Computed values

r²SCAN+U+rVV10 gives NiO₂ (nickel dioxide) (P6₃mc, #186) (at 300 kelvin) a phonon thermal conductivity in the a direction inside one 100 nm grain of 140 W/m·K, a b-axis lattice thermal conductivity of a single 100 nm grain of 140 W/m·K and a lattice thermal conductivity along the c axis within a single 100 nm grain of 1.7 W/m·K.

r²SCAN gives Cu₂Cr₃GeS₈ (R-3m, #166) (at 600 kelvin) (remark: metallic, and in good metals electrons carry most of the heat; the lattice part leaves out scattering by electrons, so may be too high) a phonon thermal conductivity in the a direction inside one 100 nm grain of 3.2 W/m·K, a b-axis lattice thermal conductivity of a single 100 nm grain of 3.2 W/m·K and a lattice thermal conductivity along the c axis within a single 100 nm grain of 3.1 W/m·K.